1. indium thiobromide (InSBr) [P2_1/c]: r2SCAN+rVV10 in-plane electron effective mass 0.41 m₀, density of states effective mass for electrons 0.46 m₀, electron effective density of states (Nc) at 300 K 7.8e+18 cm^-3, energy difference between the first and second conduction bands 0.00 eV, hole effective mass 1.9 m₀, hole effective mass parallel to the layers 3.6 m₀
2. Al3.5Co0.5C3 [R-3m], random substitutional alloy: DFT (r2SCAN) average volume per atom 11.3 A^3/atom
3. SnAgYS3 [Pnma]: DFT (r2SCAN) E(VB) − E(VB−1) 0.00 eV
4. PtCu [P-6m2]: DFT (r2SCAN) imaginary part of the interband dielectric function at 0.5 eV 36, imaginary part of the interband dielectric function at 0.75 eV 36, imaginary part of the interband dielectric function at 1 eV 35, imaginary part of the interband dielectric function at 1.25 eV 26, imaginary part of the interband dielectric function at 1.5 eV 23, imaginary part of the interband dielectric function at 2 eV 17
5. PbCdCa [P-62m]: DFT (r2SCAN) reflectance (λ = 450 nm) 58 %, reflectance (λ = 550 nm) 60 %, reflectance (λ = 633 nm) 62 %, reflectance (λ = 650 nm) 62 %
6. SnZr2, (100) thin film, ca. 8 Å thick, outermost tin exchanged for aluminum: WC mean density of states in a window of roughly ±0.2 eV centred on EF 1.363 states/eV per atom
7. GaIr2Nb2Sb [I-42d]: DFT (r2SCAN) ε(0) 29.4
8. Pb2GaSe2O6BrF2 [P2_1]: DFT (r2SCAN) formation energy -1.51 eV per atom
9. ordered MgAl0.5In1.5Te4 [C2]: WC (remark: doubtful: it includes the strain energy of another functional's geometry) ΔE_mix vs. Ama2 MgAl2Te4 and Ama2 MgIn2Te4 0.002 meV atom⁻¹
10. CuAu-ordered GaAlAs2 [P-4m2]: DFT (r2SCAN) (remark: without LO-TO splitting) highest phonon wavenumber at q = 0 (without LO–TO splitting) 375 cm⁻¹
11. GaTlSSe [P3m1], [1-100] axis strained uniaxially by +0.75%: rev-vdW-DF2 elastic strain energy 0.178 meV atom⁻¹, uniaxial tensile stress (negative in compression) 0.392 GPa
12. AuRh2Y6 [Immm]: DFT (r2SCAN) electronic density of states at the Fermi level N(EF) 0.94 per eV per atom
13. Ga4GeSb2Te [I-42m], hole-type charge carriers: r2SCAN + SOC (remark: The undoped crystal's own electrons and holes change the coefficient by 10 μV/K or more up to 10¹⁸ per cm³ at 600 K and up to 10¹⁹ at 900 K, and the second set's often at heavier doping and lower temperature too. Those values, of which some even have their sign reversed, hang on the gap, and on giving electrons and holes the same relaxation time. r2SCAN usually makes a gap too narrow. HSE06 gives these bands a gap of 0.74 eV) Seebeck coefficient at 600 K and a carrier concentration of 1e+18 cm⁻³ 318 μV K⁻¹, Seebeck coefficient at 600 K and a carrier concentration of 1e+19 cm⁻³ 302 μV K⁻¹, Seebeck coefficient at 600 K and a carrier concentration of 1e+20 cm⁻³ 141 μV K⁻¹
14. Cs2RbCrF6 [Fm-3m]: HSEsol computed VBM–CBM gap 5.88 eV
15. MgCr2Sb2(PO4)4 [P-1]: r2SCAN+U unsigned quadrupole coupling constant (QCC) of Cr 10.4 MHz, maximum chromium nuclear quadrupole resonance (NQR) frequency 5.91 MHz, electric field gradient Vzz at Sb -23.7 ×10²¹ V/m², ηQ(Sb) 0.27, unsigned quadrupole coupling constant (QCC) of Sb 311 MHz, maximum antimony nuclear quadrupole resonance (NQR) frequency 91.9 MHz
16. VLuO3 perovskite: r2SCAN+U m*h,∥c 5.3 m₀, effective hole mass parallel to a 5.3 m₀, hole effective mass along the b axis 33 m₀
17. (1 0 0)-oriented TlCs2Br5 surface [Pnma], top layer Cs, then 3 Br: r2SCAN+rVV10 surface energy per unit area 0.19 J m⁻²
18. NpCs2Cl4F2 [I4/mmm], 237Np nuclear gamma resonance (NGR) spectrum: DFT (r2SCAN) isomer shift at Np nuclei (NpAl2 standard) -7 mm/s
19. Hf2LaN3 [P-3m1]: DFT (r2SCAN) Drude plasma frequency 4.59 eV, root-mean-square Fermi velocity 6.88 ×10⁵ m/s, product of electrical resistivity ρ and carrier mean free path λ 17.2 ×10⁻¹⁶ Ω m², smallest intraband plasma frequency 4.24 eV, plasma frequency along the direction where it is highest 4.76 eV, resistivity × MFP along the best axis 16.3 ×10⁻¹⁶ Ω m²
20. nitrogen oxide trifluoride (NOF3) [R3m]: r2SCAN+rVV10 average volume per atom 13.8 A^3/atom
21. Zn2Hg2BeSe5 [I-4m2], [100] axis strained uniaxially by -2.4%: DFT (r2SCAN) elastic strain energy 3.018 meV atom⁻¹, uniaxial tensile stress (negative in compression) -1.696 GPa
22. Mo2VKSe6 [P-62m], temperature: 300, mass of: K, mass: 7.0: Boltzmann equation in r2SCAN, with K's mass set to 7 share of κ_lat due to interband phonon tunnelling at 300 K (r2SCAN, Boltzmann equation, mass substitution on one element) 1.29 %, r2SCAN BTE 4ph share of heat-carrying phonon scattering at T = 300 K with mass substitution on one element 5.6 %, phonon mean free path at 50% cumulative lattice thermal conductivity at 300 K (BTE, r2SCAN, one element's mass changed) 95.9 nm, lattice thermal conductivity along the a axis at 300 K from the Boltzmann transport equation in r2SCAN with the atomic mass of one element changed 20.97 W/(m K), b-axis lattice thermal conductivity at 300 K (BTE, r2SCAN) with the atomic mass of one element changed 20.97 W/(m K), lattice thermal conductivity along the c axis at 300 K (BTE, r2SCAN, one element's mass modified) 1.04 W/(m K)
23. pyrochlore-type lanthanum zirconium oxide, start: r²SCAN: G₀W₀@r2SCAN minimum direct G0W0 band gap (r2SCAN starting point) 6.05 eV, smallest vertical gap minus band gap by single-shot GW on r2SCAN orbitals 0.03 eV
24. ordered Sc0.5Ga0.25Al0.25N [P2/m], [100] axis strained uniaxially by -1%: PET-OMat-S (machine-learned potential) average volume per atom 10.3 A^3/atom
25. orthorhombic InGaN2(100) [wurtzite (11-20)]/cubic AlAs(100) interface: r2SCAN+rVV10 with HSE06 band edges valence band offset ΔEv (positive if lower in AlAs) -0.322 eV, conduction band offset ΔEc (positive if lower in AlAs) -0.707 eV
26. Hg5MgSe4Te2 [P3m1]: DFT (r2SCAN) formation energy -0.40 eV per atom
27. SrIr2Sn2 [I4/mmm]: DFT (r2SCAN) average volume per atom 22.3 A^3/atom
28. GaAg2BSe4 [Ama2]: DFT-PBEsol formation energy -0.17 eV per atom
29. PdGeSe3 [C2/m], at 600 K: r2SCAN+rVV10 median velocity of phonons carrying heat along the best-conducting direction 2.1 km/s, τ_median of heat carriers along the axis of largest κ 6.3 ps
30. (10-14)-oriented ZrNb3P6O24 surface [R3], top layer O, then 3 O and, on the other side, top layer 2 O, then 2 P: DFT (r2SCAN) avg. surface energy γs 0.98 J m⁻², isotropic part of the mean tensile surface stress 0.0 N/m
31. scandium nickel borocarbide (ScNi2B2C) [I4/mmm]: DFT (r2SCAN) ⟨q_Bader⟩(Sc) 1.76 e, ⟨q_Bader⟩(Ni) -0.13 e, ⟨q_Bader⟩(B) 0.53 e, ⟨q_Bader⟩(C) -2.57 e
32. aluminium phosphide (AlP) [P4_2/mnm], compare: structure: RPBE against the same structure relaxed again E − E_ref (RPBE, ref: lower-energy structure in the trial report) 56 meV atom⁻¹